Computed values

## As in Pm-3m
SCAN results
unit cell volume: 19.58 Å³
number of atoms in the cell: 1

## CaNiN in P4₂/mmc, #131
SevenNet-l3i5 (machine-learned potential) results
cell volume V: 89.19 Å³
number of atoms in the cell: 6
volume per atom: 14.87 Å³

## BaCa₄Te₅ in C2/m, #12
r2SCAN+rVV10 results
volume of the unit cell: 682.4 Å³
number of formula units Z: 2

## Sb2Se2Te in R-3m
PBE+D3(BJ) results
conventional cell volume (hexagonal axes): 417.9 Å³
number of formula units Z: 3

## cubic Rb₂TeBr₆
DFT (PBEsol) results
volume of the unit cell (36 atoms): 1240 Å³

## HfAu₂Al in P6₃/mmc, #194
MACE-MPA-0 (machine-learned potential) results
unit cell volume: 146.4 Å³
number of formula units Z: 2
volume per atom: 18.30 Å³

## MgPd₆In in I4mm, #107
r2SCAN meta-GGA results
unit-cell volume: 249.4 Å³
number of atoms in the cell: 16

## Ba₂CuNbO₆ in Fm3̄m, #225
r2SCAN+U results
unit cell volume (40 atoms): 525.2 Å³
volume per atom: 13.13 Å³

## HfZr₄S₁₀ in R3̄m, #166
MACE-MPA-0 (machine-learned potential) results
volume of the unit cell (hexagonal axes): 831.8 Å³
number of formula units Z: 3

## RbNaPbSe₂ in I4̄m2, #119
r2SCAN+rVV10 results
cell volume V (10 atoms): 332.0 Å³

## spinel CdFe2O4 in Fd-3m
r2SCAN+U+rVV10 results
conventional cell volume (56 atoms): 660.2 Å³
volume per atom: 11.79 Å³

## NaMn₄O₈ in P1, #1
r2SCAN+U results
unit cell volume: 551.7 Å³
number of formula units Z: 4
volume per atom: 10.61 Å³